Pt5Ga (space group P2/m, monoclinic) by PBEsol -> conventional cell volume 89.07 Å³, number of formula units Z 1
ZrNi2In3 (space group P6/mmm, hexagonal) by PBEsol -> conventional cell volume 107.8 Å³, number of atoms in the cell 6
Mn2Fe3Ni3 (space group Pmm2, orthorhombic) by PET-OMat-S (machine-learned potential) -> volume of the unit cell 88.59 Å³, number of formula units Z 1, volume per atom 11.07 Å³
SrCaZr2O6 (space group P4/mmm, tetragonal) by PBEsol -> unit cell volume (10 atoms) 139.6 Å³
Ag4Ti2S2Te3Se (space group P1, triclinic) by PBEsol -> cell volume 293.8 Å³, number of formula units Z 1
HfTaC2 (space group R-3m, rhombohedral) by r2SCAN+rVV10 -> cell volume (hexagonal axes, 12 atoms) 139.8 Å³
LiPdBi2 (space group P-3m1, trigonal) by r2SCAN+rVV10 -> conventional cell volume 91.20 Å³, number of atoms in the cell 4
TaNbCN (space group Cm, monoclinic) by PET-MAD-S 1.6 (machine-learned potential) -> cell volume V 89.51 Å³, number of formula units Z 2
Pd3Sn7 (space group Im-3m) by PBEsol -> unit cell volume 882.5 Å³, number of formula units Z 4, volume per atom 22.06 Å³
InSbF6 (space group R-3, rhombohedral) by HSE06 -> unit cell volume (hexagonal axes, 24 atoms) 421.6 Å³
B2 TmCd by LDA -> cell volume 47.97 Å³, number of formula units Z 1, volume per atom 23.99 Å³
MnFe2CoNi (space group Fmm2, orthorhombic) by PBEsol -> volume of the unit cell 213.6 Å³, number of atoms in the cell 20, volume per atom 10.68 Å³
SrThNb2O8 (space group C2) by r2SCAN -> volume of the conventional unit cell 328.6 Å³, number of atoms in the cell 24
Ti2SnN (space group P63/mmc) by OFR2 -> unit cell volume (Z = 2) 114.3 Å³
fluorite-type tin dioxide by PBEsol -> volume of the unit cell 132.1 Å³, number of formula units Z 4, volume per atom 11.00 Å³
KCoMnAs2 (space group I-4m2, tetragonal) by PET-OMat-S (machine-learned potential) -> volume of the conventional unit cell 206.5 Å³, number of formula units Z 2
PbFCl-type zirconium oxysulfide by PET-OMat-S (machine-learned potential) -> unit-cell volume 83.66 Å³, number of atoms in the cell 6
Mg2Cd5Te7 (space group R3m, rhombohedral) by PET-OMat-S+D3(BJ) (machine-learned potential) -> unit cell volume (hexagonal axes) 1436 Å³, number of atoms in the cell 42
BaLaFeTaO6 (space group I-4, tetragonal) by WC -> unit cell volume 260.2 Å³, number of formula units Z 2
YTiSi (space group P4/nmm, tetragonal) by vdW-DF-cx -> unit cell volume (6 atoms) 120.4 Å³
wurtzite indium antimonide by PBEsol+D3(BJ) -> conventional cell volume 135.1 Å³, number of atoms in the cell 4
K3BrI2 (space group P-3m1, trigonal) by PET-OMat-S (machine-learned potential) -> unit cell volume 260.3 Å³, number of atoms in the cell 6, volume per atom 43.38 Å³
α-cristobalite GeO2 (space group P41212) by MACE-MPA-0 (machine-learned potential) -> cell volume V 193.2 Å³, number of formula units Z 4, volume per atom 16.10 Å³
Pt2P3N (space group P2_1, monoclinic) by r2SCAN -> cell volume (Z = 2) 170.4 Å³
Ru2FePb (space group Fm-3m, cubic) by AM05 -> volume of the unit cell 240.5 Å³, number of atoms in the cell 16, volume per atom 15.03 Å³
hexagonal Y2O2S (space group P-3m1) by MACE-MPA-0 (machine-learned potential) -> cell volume V (Z = 1) 83.56 Å³
BaLa2Hg3 (space group P4/mmm, tetragonal) by HSEsol -> cell volume 184.2 Å³, number of atoms in the cell 6
AuSbTe (space group C2/c, monoclinic) by r2SCAN+rVV10 -> unit cell volume 657.1 Å³, number of formula units Z 8, volume per atom 27.38 Å³
NaY11Zr3TcO24 (space group P1, triclinic) by r2SCAN -> volume of the unit cell (40 atoms) 582.0 Å³
BaCaAuSb (space group F-43m) by PBEsol -> volume of the unit cell 471.4 Å³, number of formula units Z 4, volume per atom 29.46 Å³
Pt2CuSn4 (space group R-3m, rhombohedral) by r2SCAN -> unit-cell volume (hexagonal axes, 21 atoms) 438.7 Å³, volume per atom 20.89 Å³
Fe2PtB2 (space group P4/mbm, tetragonal) by SevenNet-0 (machine-learned potential) (remark: doubtful: it relaxed to a cell whose proportions differ from the given one's by over 8%) -> cell volume 100.2 Å³, number of atoms in the cell 10